DFT results

At the N12 level, MoRh6Sn [P4/mmm] shows an electronic DOS in a window of about ±0.2 eV centered on the Fermi energy of 0.707 states/eV per atom.
At the DFT (PBEsol) level, Sn2PbSi [P3m1] (at 4.5 GPa) shows an electronic DOS in a window of about ±0.2 eV centered on the Fermi energy of 0.185 states/eV per atom.